Simulation summary

| Formula | Symmetry | Theory | Spread of the superconducting gap over the Fermi surface in r2SCAN [%] | Coherence length without defects in r2SCAN [nm] | London penetration depth without defects in r2SCAN [nm] | Product of λ and the phonons' mean square energy in r2SCAN [meV²] | Logarithmic mean energy of the phonons that couple in r2SCAN [meV] |
|---|---|---|---|---|---|---|---|
| Ti2GeN | P6_3/mmc, hexagonal | r²SCAN | 81 | 382 | 46 | 629 | 27.6 |